According to MS-B86bl, infinite-layer SrCuO₂ (P4/mmm) has a unit-cell volume (Z = 1) of 54.68 Å³.
At the HISS+SOC level, Ba₂HfTiRh₂P₄ (C222) shows a cell volume V of 422.7 Å³ and a number of atoms in the cell of 20.
According to rev-vdW-DF2, PtSnMoS₆ (P3m1) has a cell volume (Z = 1) of 178.1 Å³ and a volume per atom of 19.79 Å³.
At the DFT (r2SCAN) level, LaRhP (P6₃/mmc) shows a volume of the conventional unit cell (Z = 2) of 124.0 Å³.
According to WC, antifluorite Li₂Te has a unit cell volume of 270.4 Å³ and a number of formula units Z of 4.
According to rev-vdW-DF2, TiNb₃Ru (R3m) has a conventional cell volume (hexagonal axes) of 250.3 Å³ and a number of atoms in the cell of 15.
According to r2SCAN+rVV10, SICl₂ (C2/m) has a conventional cell volume (Z = 4) of 531.2 Å³.
At the DFT (PBEsol) level, MgZn (Fd3̄m) shows a volume of the unit cell of 273.3 Å³, a number of formula units Z of 8 and a volume per atom of 17.08 Å³.
According to MACE-MPA-0 (machine-learned potential), Ga₃AlNAs₃ (Cm) has a volume of the unit cell (Z = 2) of 321.9 Å³.
At the DFT (PBEsol) level, Zr₂Ti₂NbN₅ (C2/m) shows a unit cell volume of 211.3 Å³, a number of formula units Z of 2 and a volume per atom of 10.56 Å³.
At the HSEsol level, Pt₂OS (P4̄m2) shows a cell volume V of 59.96 Å³, a number of formula units Z of 1 and a volume per atom of 14.99 Å³.
At the DFT (r2SCAN) level, Y3ScO6 (Ia-3) shows a cell volume of 1132 Å³, a number of formula units Z of 8 and a volume per atom of 14.15 Å³.
According to r2SCAN+rVV10, YCuSb2 (P4/nmm) has a unit cell volume of 180.2 Å³, a number of formula units Z of 2 and a volume per atom of 22.53 Å³.
According to DFT (LDA), GeSc₂Se₂Te₂ (R3̄m) has a unit-cell volume (hexagonal axes, Z = 3) of 530.5 Å³.
At the DFT (PBEsol) level, Zn₃Ag (Cmmm) shows a volume of the conventional unit cell (Z = 2) of 116.9 Å³.
At the PET-OMat-S (machine-learned potential) level, In₃GaO₆ (R3) shows a cell volume V (hexagonal axes) of 372.4 Å³, a number of formula units Z of 3 and a volume per atom of 12.41 Å³.
At the rev-vdW-DF2 level, SnMoSe₄ (C2/m) shows a unit cell volume (Z = 2) of 292.4 Å³.
According to DFT (r2SCAN), ScW₂C₃ (Immm) has a cell volume V (Z = 2) of 128.6 Å³.
At the PBE+D3 level, spinel CdIn2O4 (Fd-3m) (remark: doubtful) shows a volume of the unit cell of 786.3 Å³, a number of formula units Z of 8 and a volume per atom of 14.04 Å³.
According to DFT (r2SCAN), NiAs-type ScTe has a volume of the conventional unit cell of 102.9 Å³, a number of atoms in the cell of 4 and a volume per atom of 25.71 Å³.
At the SevenNet-0 (machine-learned potential) level, iridarsenite (IrAs₂) (P2₁/c) shows a unit cell volume (Z = 4) of 216.7 Å³.
At the DFT (PBEsol) level, Au₇Ni₂ (P3̄1m) shows a conventional cell volume of 141.0 Å³ and a number of atoms in the cell of 9.
At the DFT (r2SCAN) level, Na₄VO₄(OH) (Pnma) shows a unit-cell volume (Z = 4) of 545.6 Å³.
At the DFT (PBEsol) level, omeiite (OsAs₂) shows a unit cell volume of 101.2 Å³ and a number of formula units Z of 2.